Simulation summary

Task: estimate the r²SCAN result for CaCuAl3 in I4mm.
Answer: spectral reflectance R(λ) at 450 nm 56 %, spectral reflectance R(λ) at 550 nm 58 %, spectral reflectance R(λ) at 633 nm 55 % and spectral reflectance R(λ) at 650 nm 53 %